Compound  Symmetry  Functional  Result
K1 Pt2 Sb2 Y1  Pmm2  PET-MAD-S 1.6 (machine-learned potential)  unit cell volume (6 atoms) 144.8 Å³
Mo1 O6 Se1  Cmmm  PET-MAD-S 1.6 (machine-learned potential)  unit cell volume 631.3 Å³; number of formula units Z 6; volume per atom 13.15 Å³
Ir2 Mg1 Se6  Cmmm  DFT (r2SCAN)  unit cell volume 788.9 Å³; number of formula units Z 4; volume per atom 21.91 Å³
Ag1 Sb1 Se1  Pmn2_1  rev-vdW-DF2  unit cell volume (6 atoms) 150.5 Å³; volume per atom 25.08 Å³